Compound	Space group	Theory	Formation energy relative to the convex hull [meV atom⁻¹]	Cohesive energy of the solid [eV atom⁻¹]	Density of states at the Fermi level [per eV per atom]	Unrenormalized Sommerfeld coefficient γ0 [mJ/(mol K²)]	Density ρ [g cm⁻³]
Sr2PdAg	P21/m	r²SCAN	0.0	3.10	0.43	4.08	5.52
tetragonal Pd12CuGa3	P4/mmm, no. 123	r²SCAN	61	4.20	0.82	30.9	11.07